We ran GGA-PBEsol on InAl4Sb5 (space group I-4) and found that its unit-cell volume is 602.8 Å³ and its number of formula units Z is 2.

We ran LDA on monoclinic Sc5Ti4N7 (space group C2/m) and found that its unit-cell volume is 365.8 Å³, its number of formula units Z is 2 and its volume per atom is 11.43 Å³.

We ran MACE-MPA-0 (machine-learned potential) on SrCaRu2O6 (space group I-42m) and found that its unit-cell volume is 243.9 Å³ and its number of formula units Z is 2.

We ran EAM (force field) on tetragonal TiNiCu (space group I4mm) (remark: doubtful: it relaxed to a cell whose proportions differ from the given one's by over 8%) and found that its unit-cell volume (6 atoms) is 81.11 Å³.

When triclinic Ti2Ta4Nb5 (space group P-1) is calculated with r2SCAN+rVV10, the unit-cell volume (Z = 1) is 194.6 Å³.

When cubic TiNiCuAl (space group F-43m) is calculated with EAM (force field), the unit-cell volume (16 atoms) is 226.6 Å³.

We ran r²SCAN on LaNi2P2 (space group I4/mmm) and found that its unit-cell volume (Z = 2) is 154.3 Å³ and its volume per atom is 15.43 Å³.

We ran r2SCAN+rVV10 on monoclinic InGa2AsP2 (space group Cm) and found that its unit-cell volume is 270.6 Å³ and its number of atoms in the cell is 12.